Hf5TiN5 [C2/m]; PBEsol+DMFT; Sommerfeld constant 9.98 mJ/(mol K²)
YIr3B2 [P6/mmm]; DFT-r2SCAN; specific heat (300 K) 0.195 J g⁻¹ K⁻¹; electronic contribution to the heat capacity 1.2 J/(mol K)
NiFeTe2 [P-4m2]; r2SCAN+rVV10; distance to the convex hull 58 meV per atom; cohesive energy of the solid 3.84 eV per atom; DOS(E_F) 0.82 per eV per atom; γ_band 7.68 mJ/(mol K²); ρ_calc 6.81 g/cm³; heat of formation with spin-orbit effects included -0.121 eV per atom
ScPtRh2 [P4/mmm], at 10 GPa; PBEsol+DMFT; Sommerfeld constant 7.712 mJ/(mol K²)
AgNb14O36 [Immm]; DFT-r2SCAN; distance to the convex hull 19 meV per atom; cohesive energy of the solid 6.59 eV per atom; DOS(E_F) 0.07 per eV per atom; γ_band 8.2 mJ/(mol K²); ρ_calc 4.58 g/cm³
Cs2LiTlCl6 [Fm-3m]; r2SCAN+rVV10; vib. entropy (50 K) 78 J/(mol K); vib. entropy (100 K) 186 J/(mol K); vib. entropy (200 K) 334 J/(mol K); vib. entropy (298 K) 428 J/(mol K); vib. entropy (600 K) 599 J/(mol K); vib. entropy (1000 K) 726 J/(mol K)
CuNi5S8 [F-43m]; DFT-r2SCAN; distance to the convex hull 4 meV per atom; cohesive energy of the solid 4.08 eV per atom; DOS(E_F) 0.48 per eV per atom; γ_band 15.8 mJ/(mol K²); ρ_calc 4.77 g/cm³
BaPr2ZnS5 [I4/mcm]; DFT-r2SCAN; vib. entropy (50 K) 37.8 J/(mol K); vib. entropy (100 K) 114.3 J/(mol K); vib. entropy (200 K) 234.0 J/(mol K); vib. entropy (298 K) 315.0 J/(mol K); vib. entropy (600 K) 466.2 J/(mol K); vib. entropy (1000 K) 579.6 J/(mol K)